DFT results

monoclinic Ag$_2$As$_2$Cs$_3$Na in Pm, no. 6 was studied in DFT-HSE06, where its calculated band gap equals 1.45 eV.

Within DFT-PBEsol, Ti2NbAu in P4/mmm is found to have a lowest optical phonon at the zone centre (negative if imaginary) of 114.4 cm⁻¹.

monoclinic Br$_6$CoZr in C2/c, no. 15 was studied in r2SCAN+U+rVV10, where its mean on site force constant (Co) equals 77 N/m, its mean on site force constant (Zr) equals 181 N/m and its mean on site force constant (Br) equals 76 N/m.

MgBeZn2O4 in I-42m was studied in DFT-PBEsol, where its median energy of the optical transitions equals 9.018 eV.

Within r2SCAN+rVV10, monoclinic C$_5$H$_8$Cl$_3$GaN$_2$ in C2/c, no. 15 is found to have an electrons per atom (filled shells, N 2p) of 3.1, a band centre from the valence band top (filled shells, N 2p) of -5.64 eV, an electrons per atom (filled shells, H 1s) of 0.7, a band centre from the valence band top (filled shells, H 1s) of -5.46 eV, an electrons per atom (filled shells, Ga 4s) of 0.8 and a band centre from the valence band top (filled shells, Ga 4s) of -7.73 eV.

monoclinic Ge$_2$O$_7$SrV in C2, no. 5 was studied in r2SCAN+U, where its quadrupole coupling size (Ge) equals 45.6 MHz, its highest NQR line (Ge) equals 7.51 MHz, its field gradient Vzz (V) equals 1.44 ×10²¹ V/m², its field gradient's asymmetry (V) equals 0.46, its quadrupole coupling size (V) equals 1.80 MHz and its highest NQR line (V) equals 0.378 MHz.

Within r2SCAN with HSE06 band edges, a P-on-Si substitution in tetragonal As$_4$CdMgSi$_2$ in I$\bar{4}$, no. 82 (2d site at (0, 0.5, 0.75)) (remark: further charges may be stable) is found to have a transition level above valence band (+1/-1) of 1.37 eV and a transition level below conduction band (+1/-1) of 0.51 eV.

rhombohedral Ba$_2$ClN in R3m, no. 160 was studied in r2SCAN+rVV10 shifted to the HSE06 gap, where its refractive index at long wavelengths equals 2.21, its electronic permittivity equals 4.90, its refractive index at 589 nm equals 2.39, its birefringence at long wavelengths equals 0.040, its birefringence at 589 nm equals 0.030 and its onset of direct absorption at 1 per μm equals 2.40 eV.

Within DFT-r2SCAN, LaRh2Bi in R-3m is found to have a permittivity at 633 nm (ε1) of 3.2 and a permittivity at 633 nm (ε2) of 15.

Within HSE06 with spin–orbit coupling, the interface of CdSe with In$_x$Al$_{1-x}$As (x = 0.5) on a (110) CdS$_{0.5625}$Se$_{0.4375}$ substrate is found to have a hole barrier from the first layer into the second of -0.583 eV, a calculated first layer's gap of 1.35 eV and a calculated second layer's gap of 1.18 eV.

Within DFT-HSE06, a Ni-on-Cu substitution (site 3 of 3) in orthorhombic AlCu$_4$Ge$_3$Sr$_2$ in C222, no. 21 (sublattice concentration 1/12) is found to have a substitution energy of -0.44 eV.

MgIr4Al3 in P4/mmm was studied in DFT-r2SCAN, where its formation energy equals -0.95 eV per atom.